monoclinic zirconium chloride (ZrCl₄) (P2/c), holes in the valence band; HSE06+SOC; thermopower at 600 K for a doping level of 1e+18 cm⁻³ 776 μV/K; thermopower at 600 K for a doping level of 1e+19 cm⁻³ 577 μV/K; thermopower at 600 K for a doping level of 1e+20 cm⁻³ 380 μV/K; thermopower at 600 K for a doping level of 1e+21 cm⁻³ 188 μV/K
tetragonal silver uranium fluoride (AgUF₆) (P4₂/mcm); r2SCAN+U; average volume per atom 16 Å³ per atom